DFT results

Formula	Space group	System	Theory	Remark	Result
Pd<sub>6</sub>TaZn	P4/mmm, no. 123	under 6 GPa	HSE06	-	mean atomic volume 14.5 Å³/atom
O<sub>6</sub>SeSr<sub>3</sub>	R-3, no. 148	-	r²SCAN	-	C<sub>11</sub> 183 GPa; C<sub>12</sub> 86.4 GPa; C<sub>13</sub> 78.8 GPa; C<sub>33</sub> 187 GPa; C<sub>44</sub> 38.5 GPa; C<sub>14</sub> -29.8 GPa
HfIn<sub>3</sub>Sc<sub>3</sub>Se<sub>8</sub>	R-3m, no. 166	-	r²SCAN+rVV10	-	bulk modulus 41 GPa
BaBi<sub>2</sub>O<sub>6</sub>	Fddd, no. 70	electrons in the conduction band	r²SCAN+SOC	-	S (600 K, doping 1e+18 cm⁻³) -489 μV/K; S (600 K, doping 1e+19 cm⁻³) -294 μV/K; S (600 K, doping 1e+20 cm⁻³) -123 μV/K
NZnZr<sub>2</sub>	Cmcm, no. 63	-	N12	-	mean atomic volume 15.3 Å³/atom
Ag<sub>2</sub>Sc<sub>3</sub>	P4/mmm, no. 123	-	r²SCAN	-	Sc-3d N(E<sub>F</sub>) per eV per Sc atom 0.93; Ag-4d N(E<sub>F</sub>) per eV per Ag atom 0.060
Cr<sub>3</sub>Ge deposited on Ge(111)	-	-	r²SCAN with HSE06 band edges	-	E<sub>c</sub> − E<sub>F</sub> at the interface 0.61 eV; E<sub>F</sub> − E<sub>v</sub> at the interface 0.04 eV
LiNbO3-type O<sub>3</sub>SnZn	R3c, no. 161	-	HSE06	-	mean atomic volume 11.2 Å³/atom
Ni<sub>2</sub>Sb<sub>4</sub>Sr<sub>3</sub>	C2/m, no. 12	-	r²SCAN+rVV10	-	EFG tensor eigenvalue V<sub>zz</sub> for Ni 3.90 ×10²¹ V/m²; asymmetry parameter of the electric field gradient at Ni 0.56; Ni quadrupolar coupling constant C<sub>Q</sub> (absolute value) 15.3 MHz; highest Ni NQR frequency 8.03 MHz
BiCa<sub>2</sub>Cl<sub>8</sub>K	P2/m, no. 10	-	r²SCAN+rVV10	-	mean Bader charge on potassium atoms 0.85 e; mean Bader charge on calcium atoms 1.61 e; mean Bader charge on bismuth atoms 1.80 e; mean Bader charge on chlorine atoms -0.73 e
Ca<sub>5</sub>Cu<sub>4</sub>	P2<sub>1</sub>/c, no. 14	-	r²SCAN	-	product of resistivity and electron mean free path along the least favourable axis 27.8 ×10⁻¹⁶ Ω m²
AlMgSn<sub>2</sub>Sr	I-4m2, no. 119	-	r²SCAN	-	real part of the dielectric function at 633 nm 4.7; imaginary part of the dielectric function at 633 nm 21
S<sub>4</sub>SrTl<sub>2</sub>Zn<sub>2</sub>	C2/m, no. 12	-	vdW-DF2	-	mean atomic volume 28.3 Å³/atom
BaY2Si2O7F2	P-1	O on F's site, site 2i at 0.35 0.48 0.07, in the growth that favours it most	r²SCAN with HSE06 band edges	-	formation energy for E<sub>F</sub> in the middle of the band gap 0.31 eV
Mg<sub>3</sub>Pd<sub>3</sub>Sc	R3m, no. 160	-	r²SCAN	-	mean atomic volume 18.1 Å³/atom
IrNb	P2<sub>1</sub>/m, no. 11	-	r²SCAN	-	mean imaginary dielectric constant ε₂ due to interband transitions at wavelengths of 800 to 2500 nm 34
ScPaGe2O8	I-4m2	-	r²SCAN	-	electron effective mass 35.00 m_e
Ag3NSeO3	R3c	C on O's site	HSE06	-	double donor level (+2/+1) above E<sub>v</sub> 0.24 eV; double donor level (+2/+1) below E<sub>c</sub> 1.62 eV; donor level (+1/0) above E<sub>v</sub> 0.88 eV; donor level (+1/0) below E<sub>c</sub> 0.98 eV
Pb2Ti3O8	C2/m	Cr on Ti's site	the study of a defect (r²SCAN+rVV10, against HSE06's band edges)	-	defect formation energy at mid-gap under the most favorable growth conditions -0.30 eV; mid-gap defect formation energy minimised over sites and allowed chemical potentials -0.30 eV
BaCsP	P4/nmm, no. 129	-	PET-OMat-S+D3(BJ) (machine-learned potential)	-	elastic stiffness c44 4.61 GPa; isotropic Poisson ratio (VRH) 0.331; polycrystalline longitudinal sound velocity 2.713 km s⁻¹; aggregate shear-wave velocity V<sub>S</sub> 1.365 km s⁻¹; Debye temperature from elastic wave velocities 130.4 K
AlNbO<sub>6</sub>Sr<sub>2</sub>	P4/mmm, no. 123	+2% uniaxial strain parallel to [001]	SevenNet-l3i5+D3(BJ) (machine-learned potential)	-	ΔE vs. the undeformed cell 2.861 meV/atom; applied uniaxial stress (σ > 0 for tension) 3.717 GPa
Ba<sub>2</sub>S<sub>2</sub>Se<sub>2</sub>Sn	P2<sub>1</sub>/m, no. 11	-	r²SCAN+rVV10	-	EFG tensor eigenvalue V<sub>zz</sub> for Sn -1.98 ×10²¹ V/m²; asymmetry parameter of the electric field gradient at Sn 0.38; EFG tensor eigenvalue V<sub>zz</sub> for S 12.0 ×10²¹ V/m²; asymmetry parameter of the electric field gradient at S 0.10; S quadrupolar coupling constant C<sub>Q</sub> (absolute value) 20.2 MHz; highest S NQR frequency 10.1 MHz
Ba<sub>5</sub>Bi<sub>2</sub>O<sub>10</sub>	Cc, no. 9	electrons in the conduction band	HSE06+SOC	-	S (900 K, doping 1e+18 cm⁻³) -572 μV/K; S (900 K, doping 1e+19 cm⁻³) -375 μV/K; S (900 K, doping 1e+20 cm⁻³) -186 μV/K; S (900 K, doping 1e+21 cm⁻³) -33 μV/K
K<sub>5</sub>Te	Pmmn, no. 59	-	r²SCAN	-	minimum plasma energy over polarizations 1.45 eV; E<sub>p</sub>,mid/E<sub>p</sub>,max of the three principal plasma energies 0.64; solar absorptance α<sub>s</sub> (flat surface) 58 %; light transmittance τ<sub>v</sub> of a layer of thickness 10 nm under daylight illumination 89 %; plasmonic figure of merit −ε′/ε″ at 633 nm 0.32; reflectance (633 nm) 28 %
ordered Ta<sub>2.5</sub>Nb<sub>0.5</sub>Rh	P-4m2, no. 115	-	LDA	doubtful: it includes the strain energy of another functional's geometry	ΔH<sub>f</sub> -0.30 eV per atom
Bi<sub>2</sub>CuFeO<sub>6</sub>	R3, no. 146	-	r²SCAN+U	with spin-orbit coupling	E<sub>compound</sub> − E<sub>competing</sub> phases 41 meV/atom
BiRu	Pnma, no. 62	-	r²SCAN	doubtful	ΔH<sub>f</sub> 0.32 eV per atom
Y5CTe4	I4	-	r²SCAN+rVV10	-	ratio of absorption cross-section to particle volume for a small sphere suspended in water at wavelengths of 400 to 700 nm 8.4 μm²/μm³; ratio of absorption cross-section to particle volume for a small sphere suspended in water at wavelengths of 700 to 1350 nm 17 μm²/μm³
hexagonal SrCuAs(0001)/hexagonal MoTe<sub>2</sub>(0001), coincidence cell 2	-	-	r²SCAN+rVV10 with HSE06 band edges	-	valence band lineup (SrCuAs measured from MoTe<sub>2</sub>) 0.663 eV; conduction band lineup (SrCuAs measured from MoTe<sub>2</sub>) -0.0207 eV
As<sub>3</sub>Ba<sub>3</sub>NbO	Pnma, no. 62	-	r²SCAN+rVV10 shifted to the HSE06 gap	-	refractive index along the a axis at 589 nm 3.04; refractive index n<sub>b</sub> at 589 nm 3.99; refractive index at 589 nm for light polarized along c 3.70
ErGaZn	P6<sub>3</sub>/mmc, no. 194	-	r²SCAN	metallic, and in good metals electrons carry most of the heat	Pugh's ratio B/G 1.31; v<sub>l</sub> 4.45 km s⁻¹; shear wave velocity 2.74 km s⁻¹; v<sub>m</sub> 3.02 km s⁻¹; θ<sub>Debye</sub> 335 K; κ<sub>L</sub>,min 0.76 W/(m K)
antifluorite K<sub>2</sub>Te(110) with a pyrite CuS<sub>2</sub>(110) overlayer	-	-	r²SCAN+rVV10	-	shortest interatomic distance across the interface 2.65 Å; interface dipole 1.70 eV